First-principles data

When KNaB<sub>12</sub>H<sub>12</sub> [P1] is calculated with r2SCAN shifted to the HSE06 gap, the static index of refraction (electronic only) is 1.75, the high-frequency dielectric constant ε<sub>∞</sub> is 3.05, the index of refraction n for 589 nm light is 1.77, the birefringence in the long-wavelength limit is 0.007, the birefringence (λ = 589 nm) is 0.008 and the Abbe number V<sub>d</sub> is 42.

When C<sub>2</sub>H<sub>4</sub>N<sub>4</sub>S [P2<sub>1</sub>/c] is calculated with r2SCAN+rVV10 shifted to the HSE06 gap, the static index of refraction (electronic only) is 1.87, the high-frequency dielectric constant ε<sub>∞</sub> is 3.48, the index of refraction n for 589 nm light is 1.91, the birefringence in the long-wavelength limit is 0.302, the birefringence (λ = 589 nm) is 0.337 and the Abbe number V<sub>d</sub> is 24.